r2SCAN+rVV10 run on C15H14N2O3 (space group Cc) finished: E above hull = 261 meV atom⁻¹, crystal binding energy relative to isolated atoms = 5.03 eV/atom, ρ_calc = 1.45 g cm⁻³